Simulation summary

Y4Zr3O12 (space group P-1), Cl on O's site, site 2i at 0.41 0.58 0.18, in the growth that favours it most | r2SCAN with HSE06 band edges | energy of formation for net charge +1 with the electron chemical potential at the VBM -1.97 eV | energy of formation for net charge 0 with the electron chemical potential at the VBM 2.88 eV
scheelite zirconium germanate, point defect N_{O}, defect formation energy minimized over growth conditions | r2SCAN with HSE06 band edges | energy of formation for net charge +1 with the electron chemical potential at the VBM 1.68 eV | energy of formation for net charge 0 with the electron chemical potential at the VBM 3.00 eV | energy of formation for net charge -1 with the electron chemical potential at the VBM 5.34 eV
C10Cl8 (space group P21/c), O on Cl's site, site 4e at 0.25 0.57 0.26, in equilibrium with the phases into which the crystal would decompose | r2SCAN+rVV10 with HSE06 band edges | energy of formation for net charge +1 with the electron chemical potential at the VBM 1.72 eV | energy of formation for net charge 0 with the electron chemical potential at the VBM 1.11 eV | energy of formation for net charge -1 with the electron chemical potential at the VBM 2.97 eV
Bi₂La₄S₉ (space group Pnma), point defect V_{S}, 4c site at fractional coordinates (0.5, 0.25, 0.61), growth optimized for forming this defect | r2SCAN+rVV10 with HSE06 band edges (remark: further charges may be stable) | energy of formation for net charge +2 with the electron chemical potential at the VBM -0.82 eV | energy of formation for net charge +1 with the electron chemical potential at the VBM 0.44 eV | energy of formation for net charge 0 with the electron chemical potential at the VBM 1.44 eV
Sc₄Ba₃O₉ (space group R3̄m), point defect K_{Ba}, 6c site at fractional coordinates (0, 0, 0.42), growth optimized for forming this defect | r2SCAN with HSE06 band edges (remark: further charges may be stable) | energy of formation for net charge +1 with the electron chemical potential at the VBM 1.37 eV | energy of formation for net charge -1 with the electron chemical potential at the VBM 1.77 eV
ordered Ga₀.₇₅Al₀.₂₅N (space group Cm), point defect V_{Al}, defect formation energy minimized over growth conditions | r2SCAN with HSE06 band edges | energy of formation for net charge +3 with the electron chemical potential at the VBM 5.26 eV | energy of formation for net charge +2 with the electron chemical potential at the VBM 6.10 eV | energy of formation for net charge 0 with the electron chemical potential at the VBM 7.17 eV | energy of formation for net charge -1 with the electron chemical potential at the VBM 8.85 eV | energy of formation for net charge -2 with the electron chemical potential at the VBM 10.82 eV | energy of formation for net charge -3 with the electron chemical potential at the VBM 13.52 eV
CdK₂O₂ (space group Pbcn), point defect Hᵢ, defect formation energy minimized over growth conditions | r2SCAN with HSE06 band edges (remark: further charges may be stable) | energy of formation for net charge +1 with the electron chemical potential at the VBM -0.97 eV | energy of formation for net charge -1 with the electron chemical potential at the VBM 4.63 eV
In3GaP4 (space group P-43m), P vacancy, in the growth that favours it most | r2SCAN with HSE06 band edges (remark: further charges may be stable) | energy of formation for net charge -3 with the electron chemical potential at the VBM 7.06 eV
NdSF (space group P4/nmm), point defect P_{S}, defect formation energy minimized over growth conditions | r2SCAN with HSE06 band edges | energy of formation for net charge +3 with the electron chemical potential at the VBM -1.31 eV | energy of formation for net charge 0 with the electron chemical potential at the VBM 1.53 eV | energy of formation for net charge -1 with the electron chemical potential at the VBM 2.90 eV
ordered Ga₀.₈Al₀.₂Sb (space group R3m), point defect Sb_{Al}, defect formation energy minimized over growth conditions | r2SCAN+rVV10 with HSE06 band edges (remark: further charges may be stable) | energy of formation for net charge +2 with the electron chemical potential at the VBM 0.76 eV | energy of formation for net charge +1 with the electron chemical potential at the VBM 0.96 eV | energy of formation for net charge 0 with the electron chemical potential at the VBM 1.76 eV
InAl7N8 (space group Cm), In on Al's site, site 2a at 0.09 0 0.67, in equilibrium with the phases into which the crystal would decompose | r2SCAN with HSE06 band edges | energy of formation for net charge 0 with the electron chemical potential at the VBM 0.28 eV | energy of formation for net charge -1 with the electron chemical potential at the VBM 5.49 eV
ordered HgGeAs₀.₅P₁.₅ (space group C2), point defect O_{P}, 4c site at fractional coordinates (0.25, 0.24, 0.28), growth optimized for forming this defect | r2SCAN with HSE06 band edges | energy of formation for net charge +1 with the electron chemical potential at the VBM 1.39 eV | energy of formation for net charge 0 with the electron chemical potential at the VBM 1.88 eV | energy of formation for net charge -1 with the electron chemical potential at the VBM 3.12 eV
BeAg₂SiS₄ (space group I4̄), point defect S_{Si}, defect formation energy minimized over growth conditions | r2SCAN with HSE06 band edges | energy of formation for net charge -4 with the electron chemical potential at the VBM 11.59 eV
AlZnLa₃S₇ (space group P6₃), point defect N_{S}, Wyckoff 2b, x = 1/3, y = 2/3, z = 0.78, at the chemical potential limit most favourable to the defect | r2SCAN with HSE06 band edges | energy of formation for net charge +3 with the electron chemical potential at the VBM 2.54 eV | energy of formation for net charge +2 with the electron chemical potential at the VBM 3.10 eV | energy of formation for net charge +1 with the electron chemical potential at the VBM 4.10 eV | energy of formation for net charge 0 with the electron chemical potential at the VBM 3.59 eV | energy of formation for net charge -1 with the electron chemical potential at the VBM 4.08 eV
strontium orthogermanate (Sr₂GeO₄) (space group Fddd), point defect V_{Ge}, defect formation energy minimized over growth conditions | r2SCAN with HSE06 band edges (remark: further charges may be stable) | energy of formation for net charge -3 with the electron chemical potential at the VBM 14.91 eV | energy of formation for net charge -4 with the electron chemical potential at the VBM 19.40 eV
WBa₂O₃F₄ (space group Cc), point defect Hᵢ, defect formation energy minimized over growth conditions | r2SCAN with HSE06 band edges | energy of formation for net charge +1 with the electron chemical potential at the VBM -2.84 eV | energy of formation for net charge 0 with the electron chemical potential at the VBM 1.33 eV | energy of formation for net charge -1 with the electron chemical potential at the VBM 7.03 eV
CuMgAs (space group P4/nmm), point defect Hᵢ, defect formation energy minimized over growth conditions | r2SCAN with HSE06 band edges | energy of formation for net charge +1 with the electron chemical potential at the VBM 2.15 eV | energy of formation for net charge 0 with the electron chemical potential at the VBM 2.09 eV | energy of formation for net charge -1 with the electron chemical potential at the VBM 2.10 eV
indium gallium zinc oxide (ZnInGaO₄) (space group R3m), point defect Ti_{Ga}, defect formation energy minimized over growth conditions | r2SCAN with HSE06 band edges (remark: further charges may be stable) | energy of formation for net charge 0 with the electron chemical potential at the VBM 0.40 eV
Al8SbAs7 (space group F-43m), interstitial H, in the growth that favours it most | r2SCAN with HSE06 band edges | energy of formation for net charge +1 with the electron chemical potential at the VBM 1.22 eV | energy of formation for net charge -1 with the electron chemical potential at the VBM 2.56 eV
BaPd(SO4)2 (space group C2/m), Pd vacancy, in the growth that favours it most | r2SCAN with HSE06 band edges (remark: further charges may be stable) | energy of formation for net charge -1 with the electron chemical potential at the VBM 2.97 eV | energy of formation for net charge -2 with the electron chemical potential at the VBM 5.67 eV
Y₃ONS₂ (space group C2/m), point defect V_{O}, defect formation energy minimized over growth conditions | r2SCAN with HSE06 band edges (remark: further charges may be stable) | energy of formation for net charge +2 with the electron chemical potential at the VBM -3.84 eV | energy of formation for net charge +1 with the electron chemical potential at the VBM -1.87 eV | energy of formation for net charge 0 with the electron chemical potential at the VBM 0.87 eV
AgBaTeF (space group P4/nmm), point defect Hᵢ, defect formation energy minimized over growth conditions | r2SCAN+rVV10 with HSE06 band edges | energy of formation for net charge +1 with the electron chemical potential at the VBM 1.31 eV | energy of formation for net charge -1 with the electron chemical potential at the VBM 3.54 eV
ZnS (space group P3m1), O on S's site, site 1a at 0 0 0.34, in the growth that favours it most | r2SCAN with HSE06 band edges | energy of formation for net charge 0 with the electron chemical potential at the VBM 0.62 eV | energy of formation for net charge -1 with the electron chemical potential at the VBM 4.34 eV | energy of formation for net charge -2 with the electron chemical potential at the VBM 8.25 eV
Cd3Se2S (space group Cc), Se on Cd's site, site 4a at 0.0 0.24 0.51, in the growth that favours it most | r2SCAN+rVV10 with HSE06 band edges (remark: further charges may be stable) | energy of formation for net charge +2 with the electron chemical potential at the VBM 0.88 eV | energy of formation for net charge +1 with the electron chemical potential at the VBM 1.05 eV | energy of formation for net charge 0 with the electron chemical potential at the VBM 1.64 eV